First-principles data

* rhombohedral Tl2PbP2O7 (No. 155): DFT-r2SCAN unit-cell volume (hexagonal axes) 610.6 Å³, number of atoms in the cell 36
* monoclinic SnSe2 (No. 14): HSE06+D3 unit-cell volume 804.3 Å³, number of atoms in the cell 24
* Co3Mn2O6(OH)4 (Cm): r²SCAN+rVV10 unit-cell volume (Z = 2) 289.2 Å³
* hexagonal Sr2PdAgP2 (No. 187): r²SCAN-L unit-cell volume (Z = 1) 136.9 Å³, volume per atom 22.81 Å³
* cubic TlSbO3 (No. 227): r²SCAN+rVV10 unit-cell volume (80 atoms) 1182 Å³
* Ag3Cu3Sn2 (Pmm2): DFT-PBE unit-cell volume 137.3 Å³, number of atoms in the cell 8
* dolomite CaMg(CO3)2: revTPSS unit-cell volume (hexagonal axes, 30 atoms) 324.3 Å³, volume per atom 10.81 Å³
* Ruddlesden-Popper Sr2HfO4 (No. 139): DFT-PBE unit-cell volume 219.3 Å³, number of formula units Z 2
* trigonal Cd5ZnS4Se2 (No. 156): DFT-PBEsol unit-cell volume (Z = 1) 298.3 Å³, volume per atom 24.86 Å³
* tetragonal NiAuSn4 (No. 123): r²SCAN+rVV10 unit-cell volume 134.0 Å³, number of atoms in the cell 6, volume per atom 22.34 Å³
* rhombohedral TiV3O6 (No. 146): HISS unit-cell volume (hexagonal axes) 306.2 Å³, number of atoms in the cell 30
* tetragonal Hf3Zn2Pb (No. 123): DFT-HSE06 unit-cell volume 119.5 Å³, number of atoms in the cell 6, volume per atom 19.91 Å³
* TlNi3S3 (R-3): DFT-r2SCAN unit-cell volume (hexagonal axes, Z = 6) 786.7 Å³
* tetragonal KMgP (No. 129): DFT-PBE unit-cell volume 151.8 Å³, number of formula units Z 2
* Cs2ZnSnSe4 (I-42m): GAM unit-cell volume 574.2 Å³, number of formula units Z 2, volume per atom 35.89 Å³
* tetragonal VO2 (No. 141): CHGNet 0.3.0 (machine-learned potential) unit-cell volume (Z = 4) 137.3 Å³, volume per atom 11.44 Å³
* tetragonal BiSF (No. 129): DFT-HSE06 unit-cell volume (6 atoms) 106.9 Å³, volume per atom 17.81 Å³
* tetragonal W2IrPt (No. 139): DFT-r2SCAN unit-cell volume (8 atoms) 120.4 Å³, volume per atom 15.05 Å³
* orthorhombic LaFeO3 (No. 74): DFT-r2SCAN (remark: doubtful) unit-cell volume 244.4 Å³, number of formula units Z 4
* orthorhombic C2H3As (No. 36): PET-MAD-S 1.6+D3(BJ) (machine-learned potential) unit-cell volume (24 atoms) 327.2 Å³
* orthorhombic Ta3Se4 (No. 58): r²SCAN+rVV10 unit-cell volume (14 atoms) 271.9 Å³
* monoclinic Au2CdSiS3Te (No. 8): PET-MAD-S 1.6 (machine-learned potential) unit-cell volume (16 atoms) 381.3 Å³
* Ni3Rh2Cu (Fddd): DFT-r2SCAN unit-cell volume 573.6 Å³, number of atoms in the cell 48
* rhombohedral Zn3BeS4 (No. 160): DFT-r2SCAN unit-cell volume (hexagonal axes) 439.2 Å³, number of formula units Z 3
* orthorhombic Zr2TiCrN4 (No. 74): SevenNet-l3i5 (machine-learned potential) unit-cell volume (Z = 4) 344.6 Å³
* cubic NdB6 (No. 221): LAK unit-cell volume 71.12 Å³, number of formula units Z 1
* monoclinic Cu4ZnAl (No. 12): DFT-PBEsol unit-cell volume (Z = 2) 145.2 Å³
* rhombohedral ScZrH4 (No. 166): PET-MAD-S 1.6 (machine-learned potential) unit-cell volume (hexagonal axes) 165.5 Å³, number of atoms in the cell 18
* cubic InAgO (No. 216): DFT-PBEsol unit-cell volume 196.7 Å³, number of formula units Z 4
* tetragonal AgGeP2 (No. 122): DFT-PBEsol unit-cell volume (16 atoms) 331.8 Å³
* tetragonal TiTaCN (No. 123): LAK unit-cell volume 42.42 Å³, number of atoms in the cell 4, volume per atom 10.61 Å³
* monoclinic GdYW2Si2C (No. 8): DFT-r2SCAN unit-cell volume 248.1 Å³, number of atoms in the cell 14